Computed values

Mg₂SrH₆ (space group P4/mmm, #123), at a pressure of 4 GPa by HSE06 => volume 11.7 Å³ per atom
Al₂GaAg₉ (space group P4/mmm, #123) by r2SCAN => permittivity at 633 nm (ε1) -19, permittivity at 633 nm (ε2) 8.9
kukharenkoite-(La) (Ba₂LaC₃O₉F), (001) facet, BaF-terminated, with 2 O beneath, from the bulk band edges by r2SCAN => surface electron affinity -0.03 eV
KCsP (space group P3̄m1, #164) by r2SCAN+rVV10 => site moments (P) 0.06 μB